Computed values

andalusite (Al$_2$SiO$_5$), silicon vacancy (VSi) by r2SCAN with HSE06 band edges (remark: further charges may be stable) → PL band width W(300 K) for hole capture by the -2 state 0.68 eV
ErCuS2 (Pnma), F on S's site, site 4c at 0.3 0.25 0.26 by r2SCAN with HSE06 band edges → PL band width W(300 K) for hole capture by the -1 state 0.46 eV
HfZr$_3$O$_8$ (I$\bar{4}$2m), chromium-on-hafnium substitution (CrHf) by HSE → luminescence band width at 300 K for capture of an electron by the defect with charge 0 0.91 eV
AgAuO$_2$ (P2$_1$/c), fluorine-on-oxygen substitution (FO) by r2SCAN with HSE06 band edges → PL band width W(300 K) for hole capture by the 0 state 0.41 eV
M-type holmium orthotantalate, oxygen vacancy (VO), 8f site, fractional coordinates 0.24, 0.47, 0.21 by r2SCAN with HSE06 band edges → PL band width W(300 K) for hole capture by the +1 state 0.71 eV
CaC$_2$O$_4$ (calcium ethanedioate) (Pmna), hydrogen in an interstitial position (H$_{i}$) by r2SCAN with HSE06 band edges → PL band width W(300 K) for hole capture by the 0 state 1.00 eV
K$_5$Y$_2$Si$_4$O$_{13}$F (P2$_1$/m), potassium vacancy (VK), Wyckoff 2e, x = 0.3, y = 0.25, z = 0.49 by r2SCAN with HSE06 band edges (remark: further charges may be stable) → luminescence band width at 300 K for capture of an electron by the defect with charge 0 0.75 eV
BaSrCu$_2$Se$_2$F$_2$ (P4mm), fluorine vacancy (VF) by r2SCAN with HSE06 band edges → PL band width W(300 K) for hole capture by the 0 state 0.42 eV
BaZn(BO$_3$)F (P$\bar{6}$), chlorine-on-oxygen substitution (ClO) by r2SCAN with HSE06 band edges → PL band width W(300 K) for hole capture by the 0 state 1.08 eV
BaSnF6 (R-3), Nb on Sn's site by r2SCAN with HSE06 band edges → PL band width W(300 K) for hole capture by the 0 state 0.80 eV
BaSiN$_2$ (Cmce), iron-on-silicon substitution (FeSi) by r2SCAN with HSE06 band edges → luminescence band width at 300 K for capture of an electron by the defect with charge 0 0.60 eV
MgScGaO$_4$ (Imma), praseodymium-on-scandium substitution (PrSc) by r2SCAN with HSE06 band edges → luminescence band width at 300 K for capture of an electron by the defect with charge +1 0.58 eV